Computed values

Calculations on RhNiLaSi2 [P4/nmm] with r2SCAN meta-GGA yield a plasma energy of 3.64 eV, an rms Fermi velocity ⟨v_F²⟩^(1/2) of 4.93 ×10⁵ m/s, an electrical resistivity times electron MFP of 18.7 ×10⁻¹⁶ Ω m², a lowest free-carrier plasma energy of 1.97 eV, a maximum Drude plasma frequency of 4.23 eV and a figure of merit ρλ along the optimal transport axis of 13.8 ×10⁻¹⁶ Ω m².
With r2SCAN with spin–orbit coupling, we obtain for Fe2Zn11 [I-43m] an orbital moment of Fe for a-axis magnetisation of 0.058 μ_B.
With r2SCAN meta-GGA, we obtain for FeIn2Se4 (iron indium selenide) [I-42m] an a-axis lattice constant of 5.812 Å and a cell length c of 11.57 Å.
With GGA-PBEsol, we obtain for the (010) surface of La2InGe [Amm2] (6.9 Å film) (remark: doubtful: the cell's symmetry or starting geometry may have kept it from a lower structure) a work function Φ of 3.22 eV.
Calculations on electrons in HfS2 [P21/m] with r2SCAN with spin–orbit coupling yield a maximum power factor divided by relaxation time at 300 K of 9.3 ×10¹⁰ W/(m K² s), a maximum power factor divided by relaxation time at 600 K of 27 ×10¹⁰ W/(m K² s) and a maximum power factor divided by relaxation time at 900 K of 46 ×10¹⁰ W/(m K² s).
With r2SCAN+rVV10 with HSE06 band edges, we obtain for P63/mmc Ti2AlC(0001) on Fm-3m CaF2(111) (remark: this method failed a lab check: a barrier's change between two metals on one substrate) a barrier height ΦBn of 2.12 eV and a barrier height ΦBp of 7.37 eV.
Calculations on Fr2TlLuF6 [Fm-3m] with r2SCAN shifted to the HSE06 gap yield a direct optical absorption onset E_onset at 10 μm⁻¹ of 6.32 eV, an α at 589 nm (direct transitions only) of 0.00 per μm and a theoretical maximum power conversion efficiency of a 0.5 μm thick solar cell from direct absorption of 0.0 %.
With HISS, we obtain for HgCuAgSiS4 [I-4] an atomic volume of 20.7 A^3/atom.
With HSE06 with spin–orbit coupling, we obtain for electrons in Tl2TiF6 [P-3m1] (remark: The electrons are so heavy that they may hop rather than move in bands, which the calculation assumes) a Seebeck coefficient (1e+18 cm⁻³ doping, 300 K) of -842 μV/K, a Seebeck coefficient (1e+19 cm⁻³ doping, 300 K) of -644 μV/K, a Seebeck coefficient (1e+20 cm⁻³ doping, 300 K) of -446 μV/K and a Seebeck coefficient (1e+21 cm⁻³ doping, 300 K) of -254 μV/K.
With r2SCAN+rVV10, we obtain for NbAs (001)/TaAs (001), lattice match 2 a closest atomic contact across the interface of 2.79 Å.
Calculations on Ga2NiY [R-3m] with HSE06 hybrid DFT (remark: without LO-TO splitting) yield a highest-frequency Γ mode without LO–TO splitting of 244 cm⁻¹.
Calculations on Pt15Pd4Ru [P4/mmm] with r2SCAN meta-GGA yield a Ru 4d orbital occupancy per atom of 7.0, a normalized first moment of the occupied Ru 4d projected density of states about EF of -3.21 eV, a Pd 4d orbital occupancy per atom of 9.2, a normalized first moment of the occupied Pd 4d projected density of states about EF of -2.84 eV, a Pt 5d orbital occupancy per atom of 8.9 and a normalized first moment of the occupied Pt 5d projected density of states about EF of -3.39 eV.